Simulation summary

- Si–La–Zr–O–N glass (30.3 at.% Si, 5.7 at.% La, 1.9 at.% Zr, 40.4 at.% O and 21.7 at.% N): r2SCAN+rVV10 (remark: a learned potential made the glass; this method failed its lab check; its conductivities tend to be low) Allen-Feldman thermal conductivity (600 K) 1.03 W/(m K)
- GaAsTe glass (atomic ratio Ga:As:Te = 10:16:74): r2SCAN+rVV10 (remark: a learned potential made the glass; this method failed its lab check; its conductivities tend to be low) Allen-Feldman thermal conductivity (100 K) 0.124 W/(m K), Allen-Feldman thermal conductivity (150 K) 0.129 W/(m K), Allen-Feldman thermal conductivity (200 K) 0.130 W/(m K), Allen-Feldman thermal conductivity (250 K) 0.131 W/(m K), Allen-Feldman thermal conductivity (400 K) 0.132 W/(m K), Allen-Feldman thermal conductivity (500 K) 0.132 W/(m K)
- Ti13.4Ta12.8Si3.5Ba2.2O68.1 glass: r2SCAN+rVV10 (remark: a learned potential made the glass; this method failed its lab check; its conductivities tend to be low) Allen-Feldman thermal conductivity (600 K) 0.899 W/(m K)
- Sn11.3Zn11.3In10.9Ge5.4O61.1 glass: r2SCAN+rVV10 (remark: a learned potential made the glass; this method failed its lab check; its conductivities tend to be low) Allen-Feldman thermal conductivity (100 K) 0.428 W/(m K), Allen-Feldman thermal conductivity (150 K) 0.555 W/(m K), Allen-Feldman thermal conductivity (200 K) 0.640 W/(m K), Allen-Feldman thermal conductivity (250 K) 0.699 W/(m K), Allen-Feldman thermal conductivity (400 K) 0.790 W/(m K), Allen-Feldman thermal conductivity (500 K) 0.818 W/(m K)
- Si25.7Na11.9B2O60.4 glass: r2SCAN+rVV10 (remark: a learned potential made the glass; this method failed its lab check; its conductivities tend to be low) Allen-Feldman thermal conductivity (100 K) 0.434 W/(m K), Allen-Feldman thermal conductivity (150 K) 0.586 W/(m K), Allen-Feldman thermal conductivity (200 K) 0.688 W/(m K), Allen-Feldman thermal conductivity (250 K) 0.762 W/(m K), Allen-Feldman thermal conductivity (400 K) 0.893 W/(m K), Allen-Feldman thermal conductivity (500 K) 0.940 W/(m K)
- Zn32.7Sn11.5O55.8 glass: r2SCAN+rVV10 (remark: a learned potential made the glass; this method failed its lab check; its conductivities tend to be low) Allen-Feldman thermal conductivity (100 K) 0.467 W/(m K), Allen-Feldman thermal conductivity (150 K) 0.608 W/(m K), Allen-Feldman thermal conductivity (200 K) 0.704 W/(m K), Allen-Feldman thermal conductivity (250 K) 0.769 W/(m K), Allen-Feldman thermal conductivity (400 K) 0.868 W/(m K), Allen-Feldman thermal conductivity (500 K) 0.896 W/(m K)
- Hf18.3Si11.3Sr5.6O64.8 glass: r2SCAN+rVV10 (remark: a learned potential made the glass; this method failed its lab check; its conductivities tend to be low) Allen-Feldman thermal conductivity (100 K) 0.317 W/(m K), Allen-Feldman thermal conductivity (150 K) 0.414 W/(m K), Allen-Feldman thermal conductivity (200 K) 0.485 W/(m K), Allen-Feldman thermal conductivity (250 K) 0.537 W/(m K), Allen-Feldman thermal conductivity (400 K) 0.626 W/(m K), Allen-Feldman thermal conductivity (500 K) 0.656 W/(m K)
- amorphous Ge13Se56S31: r2SCAN+rVV10 (remark: a learned potential made the glass; this method failed its lab check; its conductivities tend to be low) Allen-Feldman thermal conductivity (100 K) 0.115 W/(m K), Allen-Feldman thermal conductivity (150 K) 0.121 W/(m K), Allen-Feldman thermal conductivity (200 K) 0.123 W/(m K), Allen-Feldman thermal conductivity (250 K) 0.124 W/(m K), Allen-Feldman thermal conductivity (400 K) 0.126 W/(m K), Allen-Feldman thermal conductivity (500 K) 0.126 W/(m K)